Simulation summary

- LiCs$_{2}$PO$_{4}$ (space group Pnma): r2SCAN unit-cell volume (32 atoms) 577.3 Å³, volume per atom 18.04 Å³
- LaYCN2O2 (space group P3m1): PBEsol unit-cell volume (Z = 1) 104.6 Å³
- CaLiH$_{3}$ (space group I4/mcm): r2SCAN unit-cell volume 192.8 Å³, number of formula units Z 4, volume per atom 9.640 Å³
- Al$_{6}$CuRh$_{2}$Pt$_{3}$ (space group Cmmm): PET-OMat-S (machine-learned potential) unit-cell volume 338.6 Å³, number of formula units Z 2
- V$_{4}$Ba$_{3}$O$_{13}$ (space group C2/c): BLYP (remark: it relaxed far from the starting structure) unit-cell volume (Z = 4) 1472 Å³
- ordered In$_{0.75}$Al$_{0.25}$P$_{0.5}$As$_{0.5}$ (space group R3m): PET-OMAD-S (machine-learned potential) unit-cell volume (hexagonal axes, 24 atoms) 610.5 Å³
- W$_{6}$Nb (space group Fmmm): GFN1-xTB (tight binding) unit-cell volume (Z = 4) 471.3 Å³
- AlTlCu$_{2}$Se$_{4}$ (space group I$\bar{4}$2m): r2SCAN unit-cell volume 377.2 Å³, number of formula units Z 2
- AgIr$_{2}$P$_{2}$Cl (space group P4mm): r2SCAN unit-cell volume (6 atoms) 138.9 Å³
- cubic TaN: optB88-vdW unit-cell volume 86.24 Å³, number of formula units Z 4
- PtTiSe$_{4}$ (space group P2/m): r²SCAN+D3(BJ) unit-cell volume 131.5 Å³, number of formula units Z 1
- LuPrSe$_{3}$ (space group Cmcm): PET-OMat-S (machine-learned potential) unit-cell volume (20 atoms) 530.8 Å³, volume per atom 26.54 Å³
- Sr2CuO2IBr (space group I4mm): r²SCAN+rVV10 unit-cell volume (Z = 2) 296.9 Å³, volume per atom 21.21 Å³
- Mo$_{4}$Te$_{3}$ (space group P2$_{1}$/m): r²SCAN+rVV10 unit-cell volume 1749 Å³, number of formula units Z 10
- NaBaSb (space group P4/nmm): PBEsol unit-cell volume 206.6 Å³, number of formula units Z 2, volume per atom 34.44 Å³
- W$_{2}$LaSiGeC (space group P4mm): HSE06 unit-cell volume 98.92 Å³, number of formula units Z 1